Within r²SCAN, BaGa2O4 in P21 is found to have a magnetic moment per formula unit of 0.00 μB.
Within r2SCAN+U, double perovskite Ti2MnCaO6 in P42mc, #105 is found to have a magnetic moment per formula unit of 0.00 μB.